{"compound": "Cu5Pd2La4", "space_group": "#10", "method": "r2SCAN meta-GGA", "width of the hyperbolic region [eV]": 0.00, "absorptive part ε2 of the interband dielectric function averaged from 800 to 2500 nm": 38}